CuBi2S4 in C2/m, No. 12 was studied in r2SCAN, where its cell volume equals 636.7 Å³ and its number of formula units Z equals 4.